r2SCAN+D3(BJ)-ATM gives SbTeO (I4/mmm) a calculated E_g of 0.00 eV.
HSE06 hybrid DFT predicts that rhombohedral Al3 Ga1 P7 Y3 (R3m, #160) (cell parameters taken from In3GaAl3P7) has a calculated E_g of 1.79 eV.
In experiments on BaPt2Sb2 (CaBe2Ge2 type, P4/nmm), the band gap is 0 eV (a metal, no gap). HSE06 hybrid DFT gives BaPt2Sb2 (C2/m) a calculated E_g of 0.00 eV.
DFT (PBEsol) gives tetragonal Al2 Au1 Na1 Se4 (I-4, #82) a calculated E_g of 0.93 eV.
HSE06 hybrid DFT gives Ga2TeSe2 (I41md) a calculated E_g of 2.40 eV.
HSE06 hybrid DFT predicts that tetragonal O4 Rb2 Sn1 Sr1 (I-4, #82) has a calculated E_g of 4.10 eV.
HSE06 hybrid DFT gives trigonal O1 Ti6 (P-31m, #162) (-1% (11-20) biaxial strain) a calculated E_g of 0.00 eV.
r2SCAN meta-GGA gives monoclinic Nb3 Ru1 V1 (C2/m, #12) a calculated E_g of 0.00 eV.